Computed values

r2SCAN + SOC gives mobile holes (h⁺) in tetragonal SnZnCu2S4 (I-4) (remark: The undoped crystal's own electrons and holes change the coefficient by 10 μV/K or more up to 10¹⁸ per cm³ at 600 K and up to 10¹⁹ at 900 K, and the second set's often at heavier doping and lower temperature too. Those values, of which some even have their sign reversed, hang on the gap, and on giving electrons and holes the same relaxation time. r2SCAN usually makes a gap too narrow. HSE06 gives these bands a gap of 1.32 eV) a thermopower S with 1e+18 carriers/cm³ at 900 K of -124 μV/K, a thermopower S with 1e+19 carriers/cm³ at 900 K of 298 μV/K, a thermopower S with 1e+20 carriers/cm³ at 900 K of 356 μV/K and a thermopower S with 1e+21 carriers/cm³ at 900 K of 176 μV/K.

HSE06 + SOC predicts that free carriers (electrons) in orthorhombic RuC4O4 (Ibam) has a thermopower S with 1e+18 carriers/cm³ at 900 K of -821 μV/K, a thermopower S with 1e+19 carriers/cm³ at 900 K of -623 μV/K, a thermopower S with 1e+20 carriers/cm³ at 900 K of -424 μV/K and a thermopower S with 1e+21 carriers/cm³ at 900 K of -227 μV/K.

r2SCAN + SOC predicts that mobile holes (h⁺) in tetragonal TaAgO3 has a thermopower S with 1e+18 carriers/cm³ at 900 K of 839 μV/K, a thermopower S with 1e+19 carriers/cm³ at 900 K of 641 μV/K, a thermopower S with 1e+20 carriers/cm³ at 900 K of 445 μV/K and a thermopower S with 1e+21 carriers/cm³ at 900 K of 259 μV/K.

HSE06 + SOC gives free carriers (electrons) in α-VNaO3 (C2/c) (remark: The electrons are so heavy that they may hop rather than move in bands, which the calculation assumes) a thermopower S with 1e+18 carriers/cm³ at 900 K of -911 μV/K, a thermopower S with 1e+19 carriers/cm³ at 900 K of -713 μV/K, a thermopower S with 1e+20 carriers/cm³ at 900 K of -514 μV/K and a thermopower S with 1e+21 carriers/cm³ at 900 K of -315 μV/K.

r2SCAN + SOC predicts that mobile holes (h⁺) in monoclinic Pd2Ni2Ti2ZrAs4 (Pm) (remark: The undoped crystal's own electrons and holes change the coefficient by 10 μV/K or more up to 10²⁰ per cm³ at 300 K, up to 10²¹ at 600 K and up to 10²¹ at 900 K, and the second set's often at heavier doping and lower temperature too. Those values, of which some even have their sign reversed, hang on the overlap, and on giving electrons and holes the same relaxation time. r2SCAN can close a real gap. HSE06 gives these bands no gap) has a thermopower S with 1e+18 carriers/cm³ at 900 K of 3 μV/K, a thermopower S with 1e+19 carriers/cm³ at 900 K of 3 μV/K, a thermopower S with 1e+20 carriers/cm³ at 900 K of 6 μV/K and a thermopower S with 1e+21 carriers/cm³ at 900 K of 30 μV/K.

r2SCAN + SOC gives holes in Mg(AsF6)2 (P-1) (remark: The holes are so heavy that they may hop rather than move in bands, which the calculation assumes) a thermopower S with 1e+18 carriers/cm³ at 900 K of 948 μV/K, a thermopower S with 1e+19 carriers/cm³ at 900 K of 750 μV/K, a thermopower S with 1e+20 carriers/cm³ at 900 K of 552 μV/K and a thermopower S with 1e+21 carriers/cm³ at 900 K of 354 μV/K.

r2SCAN + SOC gives electrons in Tl3TaSe4 (I-43m) a thermopower S with 1e+18 carriers/cm³ at 900 K of -715 μV/K, a thermopower S with 1e+19 carriers/cm³ at 900 K of -517 μV/K, a thermopower S with 1e+20 carriers/cm³ at 900 K of -324 μV/K and a thermopower S with 1e+21 carriers/cm³ at 900 K of -151 μV/K.

r2SCAN + SOC gives mobile holes (h⁺) in monoclinic Al3YN4 (Cm) a thermopower S with 1e+18 carriers/cm³ at 900 K of 789 μV/K, a thermopower S with 1e+19 carriers/cm³ at 900 K of 591 μV/K, a thermopower S with 1e+20 carriers/cm³ at 900 K of 392 μV/K and a thermopower S with 1e+21 carriers/cm³ at 900 K of 197 μV/K.

r2SCAN + SOC gives mobile holes (h⁺) in triclinic PbSbF7 (P-1) (remark: The holes are so heavy that they may hop rather than move in bands, which the calculation assumes) a thermopower S with 1e+18 carriers/cm³ at 900 K of 821 μV/K, a thermopower S with 1e+19 carriers/cm³ at 900 K of 622 μV/K, a thermopower S with 1e+20 carriers/cm³ at 900 K of 425 μV/K and a thermopower S with 1e+21 carriers/cm³ at 900 K of 233 μV/K.

r2SCAN + SOC predicts that holes in Na4BeAlSi4O12Cl (I-4) (remark: The holes are so heavy that they may hop rather than move in bands, which the calculation assumes) has a thermopower S with 1e+18 carriers/cm³ at 900 K of 836 μV/K, a thermopower S with 1e+19 carriers/cm³ at 900 K of 638 μV/K, a thermopower S with 1e+20 carriers/cm³ at 900 K of 439 μV/K and a thermopower S with 1e+21 carriers/cm³ at 900 K of 238 μV/K.

HSE06 + SOC gives mobile holes (h⁺) in trigonal Al3Ca3SbSi2O14 (P321) (remark: The holes are so heavy that they may hop rather than move in bands, which the calculation assumes) a thermopower S with 1e+18 carriers/cm³ at 900 K of 868 μV/K, a thermopower S with 1e+19 carriers/cm³ at 900 K of 670 μV/K, a thermopower S with 1e+20 carriers/cm³ at 900 K of 472 μV/K and a thermopower S with 1e+21 carriers/cm³ at 900 K of 274 μV/K.

r2SCAN + SOC gives free carriers (electrons) in hessite (Ag2Te) (remark: The undoped crystal's own electrons and holes change the coefficient by 10 μV/K or more up to 10¹⁹ per cm³ at 300 K, up to 10¹⁹ at 600 K and up to 10²⁰ at 900 K, and the second set's often at heavier doping and lower temperature too. Those values, of which some even have their sign reversed, hang on the overlap, and on giving electrons and holes the same relaxation time. r2SCAN can close a real gap. HSE06 gives these bands a gap of 0.03 eV) a thermopower S with 1e+18 carriers/cm³ at 900 K of -2 μV/K, a thermopower S with 1e+19 carriers/cm³ at 900 K of -12 μV/K and a thermopower S with 1e+20 carriers/cm³ at 900 K of -63 μV/K.

r2SCAN + SOC predicts that mobile holes (h⁺) in rhombohedral InYBa3S6 (R-3c) has a thermopower S with 1e+18 carriers/cm³ at 900 K of 805 μV/K, a thermopower S with 1e+19 carriers/cm³ at 900 K of 606 μV/K, a thermopower S with 1e+20 carriers/cm³ at 900 K of 408 μV/K and a thermopower S with 1e+21 carriers/cm³ at 900 K of 214 μV/K.

r2SCAN + SOC gives electrons in SrCaMgAsP (Cmc21) a thermopower S with 1e+18 carriers/cm³ at 900 K of -556 μV/K, a thermopower S with 1e+19 carriers/cm³ at 900 K of -360 μV/K, a thermopower S with 1e+20 carriers/cm³ at 900 K of -180 μV/K and a thermopower S with 1e+21 carriers/cm³ at 900 K of -81 μV/K.

HSE06 + SOC gives free carriers (electrons) in chromatite (CrCaO4) a thermopower S with 1e+18 carriers/cm³ at 900 K of -679 μV/K, a thermopower S with 1e+19 carriers/cm³ at 900 K of -481 μV/K, a thermopower S with 1e+20 carriers/cm³ at 900 K of -287 μV/K and a thermopower S with 1e+21 carriers/cm³ at 900 K of -119 μV/K.

HSE06 + SOC predicts that mobile holes (h⁺) in monoclinic (NH4)2SrFe(CN)6 (P2_1/c) (remark: The holes are so heavy that they may hop rather than move in bands, which the calculation assumes) has a thermopower S with 1e+18 carriers/cm³ at 900 K of 843 μV/K, a thermopower S with 1e+19 carriers/cm³ at 900 K of 644 μV/K, a thermopower S with 1e+20 carriers/cm³ at 900 K of 446 μV/K and a thermopower S with 1e+21 carriers/cm³ at 900 K of 247 μV/K.

r2SCAN + SOC predicts that free carriers (electrons) in rhombohedral NdTlS2 (R-3m) has a thermopower S with 1e+18 carriers/cm³ at 900 K of -769 μV/K, a thermopower S with 1e+19 carriers/cm³ at 900 K of -570 μV/K, a thermopower S with 1e+20 carriers/cm³ at 900 K of -373 μV/K and a thermopower S with 1e+21 carriers/cm³ at 900 K of -181 μV/K.

r2SCAN + SOC predicts that free carriers (electrons) in rhombohedral AlAgS2 (R-3m) has a thermopower S with 1e+18 carriers/cm³ at 900 K of -663 μV/K, a thermopower S with 1e+19 carriers/cm³ at 900 K of -465 μV/K, a thermopower S with 1e+20 carriers/cm³ at 900 K of -270 μV/K and a thermopower S with 1e+21 carriers/cm³ at 900 K of -104 μV/K.

HSE06 + SOC predicts that electrons in CdC5ONH5Cl2 (C2/c) has a thermopower S with 1e+18 carriers/cm³ at 900 K of -749 μV/K, a thermopower S with 1e+19 carriers/cm³ at 900 K of -550 μV/K, a thermopower S with 1e+20 carriers/cm³ at 900 K of -351 μV/K and a thermopower S with 1e+21 carriers/cm³ at 900 K of -143 μV/K.

HSE06 + SOC predicts that holes in AgInO(SeO4) (C2/c) has a thermopower S with 1e+18 carriers/cm³ at 900 K of 796 μV/K, a thermopower S with 1e+19 carriers/cm³ at 900 K of 597 μV/K, a thermopower S with 1e+20 carriers/cm³ at 900 K of 400 μV/K and a thermopower S with 1e+21 carriers/cm³ at 900 K of 208 μV/K.

r2SCAN + SOC predicts that free carriers (electrons) in monoclinic Al4BaO7 (C2/c) has a thermopower S with 1e+18 carriers/cm³ at 900 K of -530 μV/K, a thermopower S with 1e+19 carriers/cm³ at 900 K of -333 μV/K and a thermopower S with 1e+20 carriers/cm³ at 900 K of -152 μV/K.

HSE06 + SOC predicts that free carriers (electrons) in rhombohedral ZrPbO3 (R-3) has a thermopower S with 1e+18 carriers/cm³ at 900 K of -779 μV/K, a thermopower S with 1e+19 carriers/cm³ at 900 K of -581 μV/K, a thermopower S with 1e+20 carriers/cm³ at 900 K of -382 μV/K and a thermopower S with 1e+21 carriers/cm³ at 900 K of -184 μV/K.

HSE06 + SOC predicts that free carriers (electrons) in orthorhombic MgCaGe (Pnma) has a thermopower S with 1e+18 carriers/cm³ at 900 K of -39 μV/K, a thermopower S with 1e+19 carriers/cm³ at 900 K of -124 μV/K, a thermopower S with 1e+20 carriers/cm³ at 900 K of -269 μV/K and a thermopower S with 1e+21 carriers/cm³ at 900 K of -127 μV/K.

r2SCAN + SOC predicts that mobile holes (h⁺) in double perovskite YNaCs2F6 (remark: The holes are so heavy that they may hop rather than move in bands, which the calculation assumes) has a thermopower S with 1e+18 carriers/cm³ at 900 K of 954 μV/K, a thermopower S with 1e+19 carriers/cm³ at 900 K of 755 μV/K, a thermopower S with 1e+20 carriers/cm³ at 900 K of 557 μV/K and a thermopower S with 1e+21 carriers/cm³ at 900 K of 358 μV/K.

HSE06 + SOC gives mobile holes (h⁺) in tetragonal VTaAg6S8 (P-4m2) a thermopower S with 1e+18 carriers/cm³ at 900 K of 731 μV/K, a thermopower S with 1e+19 carriers/cm³ at 900 K of 533 μV/K, a thermopower S with 1e+20 carriers/cm³ at 900 K of 336 μV/K and a thermopower S with 1e+21 carriers/cm³ at 900 K of 145 μV/K.

r2SCAN + SOC predicts that holes in MgTiN2 (R-3m) (remark: The undoped crystal's own electrons and holes change the coefficient by 10 μV/K or more up to 10¹⁸ per cm³ at 600 K and up to 10¹⁹ at 900 K, and the second set's often at heavier doping and lower temperature too. Those values hang on the gap, and on giving electrons and holes the same relaxation time. r2SCAN usually makes a gap too narrow. HSE06 gives these bands a gap of 1.27 eV) has a thermopower S with 1e+18 carriers/cm³ at 900 K of 36 μV/K, a thermopower S with 1e+19 carriers/cm³ at 900 K of 370 μV/K, a thermopower S with 1e+20 carriers/cm³ at 900 K of 286 μV/K and a thermopower S with 1e+21 carriers/cm³ at 900 K of 141 μV/K.

HSE06 + SOC predicts that free carriers (electrons) in orthorhombic SbO2 (Pnna) has a thermopower S with 1e+18 carriers/cm³ at 900 K of -652 μV/K, a thermopower S with 1e+19 carriers/cm³ at 900 K of -454 μV/K, a thermopower S with 1e+20 carriers/cm³ at 900 K of -259 μV/K and a thermopower S with 1e+21 carriers/cm³ at 900 K of -89 μV/K.

r2SCAN + SOC predicts that free carriers (electrons) in rhombohedral BiScB2O6 (R-3) has a thermopower S with 1e+18 carriers/cm³ at 900 K of -788 μV/K, a thermopower S with 1e+19 carriers/cm³ at 900 K of -590 μV/K, a thermopower S with 1e+20 carriers/cm³ at 900 K of -392 μV/K and a thermopower S with 1e+21 carriers/cm³ at 900 K of -197 μV/K.

r2SCAN + SOC predicts that mobile holes (h⁺) in monoclinic B4C (Cm) has a thermopower S with 1e+18 carriers/cm³ at 900 K of 645 μV/K, a thermopower S with 1e+19 carriers/cm³ at 900 K of 449 μV/K, a thermopower S with 1e+20 carriers/cm³ at 900 K of 269 μV/K and a thermopower S with 1e+21 carriers/cm³ at 900 K of 145 μV/K.

HSE06 + SOC predicts that mobile holes (h⁺) in tetragonal CdCu2O4 (I4_1/a) has a thermopower S with 1e+18 carriers/cm³ at 900 K of 804 μV/K, a thermopower S with 1e+19 carriers/cm³ at 900 K of 606 μV/K, a thermopower S with 1e+20 carriers/cm³ at 900 K of 408 μV/K and a thermopower S with 1e+21 carriers/cm³ at 900 K of 212 μV/K.

HSE06 + SOC predicts that electrons in BiP3O9 (C2221) has a thermopower S with 1e+18 carriers/cm³ at 900 K of -777 μV/K, a thermopower S with 1e+19 carriers/cm³ at 900 K of -578 μV/K, a thermopower S with 1e+20 carriers/cm³ at 900 K of -380 μV/K and a thermopower S with 1e+21 carriers/cm³ at 900 K of -182 μV/K.

r2SCAN + SOC gives free carriers (electrons) in orthorhombic Cs2S3 (Cmc2_1) a thermopower S with 1e+18 carriers/cm³ at 900 K of -628 μV/K, a thermopower S with 1e+19 carriers/cm³ at 900 K of -430 μV/K, a thermopower S with 1e+20 carriers/cm³ at 900 K of -238 μV/K and a thermopower S with 1e+21 carriers/cm³ at 900 K of -78 μV/K.